DFT results

At the PET-OMat-S (machine-learned potential) level, orthorhombic B4 Pt3 Rh1 (No. 21) shows a unit cell volume of 219.7 Å³ and a number of atoms in the cell of 16. According to DFT-PBEsol, InZr2Te4 (P2/m) has a unit cell volume (Z = 1) of 222.7 Å³. According to PET-OMAD-S (machine-learned potential), tetragonal K2SnBr6 (P4/mnc) has a unit cell volume of 578.2 Å³ and a number of atoms in the cell of 18. According to DFT-r2SCAN, cubic Cs1 Hg1 Pt1 Rb1 (No. 216) has a unit cell volume (Z = 4) of 564.6 Å³. At the DFT-r2SCAN level, tetragonal Cl4 Cs1 H2 Rb1 (No. 97) shows a unit cell volume of 454.2 Å³ and a number of formula units Z of 2. According to r²SCAN+D3(BJ), tetragonal Ru4 Sc1 Sn6 (No. 121) has a unit cell volume (22 atoms) of 449.3 Å³ and a volume per atom of 20.42 Å³. According to r²SCAN+U+rVV10, monoclinic Cl8 Co2 Sb1 Tl1 (No. 12) has a unit cell volume (Z = 2) of 661.9 Å³ and a volume per atom of 27.58 Å³. At the DFT-r2SCAN level, cubic Nb1 Ru1 Ta2 (No. 225) shows a unit cell volume (Z = 4) of 265.1 Å³.